DFT results

At the r2SCAN level, GaVSi2 (No. 129) shows a cell volume (80 atoms) of 1116 Å³.

At the r2SCAN level, Ba2ZrS2Se2 (I4/mmm) shows a cell volume V (Z = 2) of 410.5 Å³ and a volume per atom of 29.32 Å³.

According to r2SCAN, WFeBaRaO6 (No. 119) has a cell volume V (20 atoms) of 276.2 Å³ and a volume per atom of 13.81 Å³.

At the PBEsol+D3 level, CdRb2GeSe4 (No. 82) shows a unit cell volume of 492.1 Å³ and a number of formula units Z of 2.

At the PBE+D3(BJ) level, Ag2ClBr (R-3m) shows a cell volume (hexagonal axes, 12 atoms) of 270.9 Å³.

According to r2SCAN+rVV10, CrAgO3F (No. 12) has a unit-cell volume of 328.9 Å³, a number of atoms in the cell of 24 and a volume per atom of 13.71 Å³.

According to PBE+U, Mn2Gd2O5 (No. 55) has a unit cell volume (Z = 2) of 258.8 Å³ and a volume per atom of 14.38 Å³.

At the HSE06 level, WVN (No. 74) shows a conventional cell volume (12 atoms) of 132.6 Å³.

At the PET-OMat-S (machine-learned potential) level, LiSbS2 (No. 15) shows a cell volume of 344.8 Å³, a number of atoms in the cell of 16 and a volume per atom of 21.55 Å³.

At the Tersoff (force field) level, BC8 carbon shows a conventional cell volume of 86.85 Å³ and a number of atoms in the cell of 16.

At the r2SCAN level, Gd3AuO6 (P-1) shows a cell volume of 141.0 Å³ and a number of atoms in the cell of 10.

According to PBEsol, TaBaPO2 (No. 123) has a cell volume (5 atoms) of 84.46 Å³ and a volume per atom of 16.89 Å³.

According to PBE, TiAl2SrO6 (No. 155) has a volume of the unit cell (hexagonal axes, 30 atoms) of 312.2 Å³ and a volume per atom of 10.41 Å³.

At the PBEsol level, Ag4Au3 (No. 71) shows a unit cell volume of 234.6 Å³ and a number of formula units Z of 2.

According to r2SCAN, cubic perovskite FeBaO3 has a conventional cell volume of 61.12 Å³, a number of formula units Z of 1 and a volume per atom of 12.22 Å³.

At the HISS level, Nb2TaN3 (No. 190) shows a unit cell volume (12 atoms) of 133.7 Å³ and a volume per atom of 11.14 Å³.

According to LDA, 1T-titanium(IV) selenide has a cell volume V of 60.32 Å³, a number of atoms in the cell of 3 and a volume per atom of 20.11 Å³.

According to PET-OMat-S (machine-learned potential), SbSe3 (P4/mmm) has a unit cell volume (4 atoms) of 99.09 Å³.

According to PBEsol, TaOF2 (P4/mmm) has a unit cell volume (4 atoms) of 63.55 Å³.

At the PET-OMat-S (machine-learned potential) level, WMg2B6 (No. 191) shows a unit-cell volume (Z = 1) of 83.39 Å³ and a volume per atom of 9.265 Å³.

At the optB86b-vdW level, B2 LiAu shows a unit cell volume of 29.67 Å³, a number of formula units Z of 1 and a volume per atom of 14.84 Å³.

At the PET-OMat-S (machine-learned potential) level, SiGe3O8 (No. 12) shows a volume of the unit cell of 223.4 Å³, a number of formula units Z of 2 and a volume per atom of 9.306 Å³.

According to r2SCAN, MgS (magnesium monosulfide) (No. 186) has a unit cell volume (Z = 4) of 180.7 Å³.

According to r2SCAN, HfNiSi4 (C2/m) has a unit cell volume (12 atoms) of 184.5 Å³ and a volume per atom of 15.38 Å³.